Compound & Space group & Method & Remark & Result \\
\hline
cubic O$_3$SrTi & - & r2SCAN & - & unit-cell volume (Z = 1) 59.64 Å³ \\
Ag$_3$RbTe$_2$ & P-1, triclinic & r2SCAN+rVV10 & - & unit cell volume (12 atoms) 336.7 Å³ \\
Ag3AlO4 & P-43n & r2SCAN & - & volume of the conventional unit cell 205.4 Å³; number of atoms in the cell 16; volume per atom 12.84 Å³ \\
natroxalate (C$_2$Na$_2$O$_4$) & - & r2SCAN & - & cell volume V 186.2 Å³; number of formula units Z 2; volume per atom 11.64 Å³ \\
gamma-NOTa & - & r2SCAN & - & unit cell volume 323.0 Å³; number of atoms in the cell 24 \\
In4GaAs2N3 & C2/m & PET-MAD-S 1.6 (machine-learned potential) & - & unit-cell volume 331.2 Å³; number of atoms in the cell 20 \\
GaN$_4$Sr$_2$Ta & P4mm, tetragonal & PBEsol & - & volume of the unit cell (Z = 1) 119.4 Å³; volume per atom 14.92 Å³ \\
Bi$_3$Pd$_2$Sr$_2$ & Cmcm, orthorhombic & r2SCAN+rVV10 & - & unit cell volume 771.7 Å³; number of atoms in the cell 28 \\
B$_4$Mo & P6$_3$/mmc, hexagonal & TM & - & volume of the conventional unit cell 81.26 Å³; number of atoms in the cell 10; volume per atom 8.126 Å³ \\
BLaPt$_2$ & P6$_2$22, hexagonal & r2SCAN+rVV10 & - & cell volume (Z = 3) 210.1 Å³ \\
CuGdIn & P-62m, hexagonal & r2SCAN & doubtful: it relaxed to a cell whose proportions differ from the given one's by over 8% & volume of the unit cell (9 atoms) 192.0 Å³ \\
FeGe$_4$La$_2$Pt$_3$ & P-4m2, tetragonal & r2SCAN & - & volume of the conventional unit cell 192.5 Å³; number of formula units Z 1 \\
F$_6$PdSn & R-3, rhombohedral & PBE & - & cell volume V (hexagonal axes) 372.7 Å³; number of atoms in the cell 24 \\
RuTa & P4/mmm, tetragonal & PBE & - & volume of the conventional unit cell 31.99 Å³; number of atoms in the cell 2; volume per atom 15.99 Å³ \\
HgMgSe$_4$Zn$_2$ & P-4m2, tetragonal & HISS & - & unit cell volume 200.0 Å³; number of formula units Z 1 \\
GeMgP$_2$ & I-42d, tetragonal & MS0 & - & volume of the conventional unit cell 351.5 Å³; number of formula units Z 4; volume per atom 21.97 Å³ \\